DFT results

formula & space group & case & theory & remark & result \\
\hline
ZrTiSe4 & P2/m, #10 & -2% isotropic strain within the (001) plane & r2SCAN+rVV10 & - & computed band gap 0.00 eV \\
C8H14O4 & P21/c, #14 & - & HSE06 & - & computed band gap 4.97 eV \\
TiSnO4 & I41md & Al on Ti's site & r2SCAN with HSE06 band edges & further charges may be stable & zero phonon line (electron capture at charge 0) 2.88 eV; relaxation energy (electron capture at charge 0) 1.11 eV; mean phonon energy (electron capture at charge 0) 59 meV; lower bound on the Huang Rhys factor (electron capture at charge 0) 18.7; classical barrier to nonradiative capture (electron capture at charge 0) 0.71 eV; emission peak if radiative (electron capture at charge 0) 1.78 eV \\
crystalline Nb3Pt on amorphous HfSiO4 with 4.5 O/nm² between them & - & - & r²SCAN & a learned potential made the glass; this method failed its lab check & effective work function 4.295 eV \\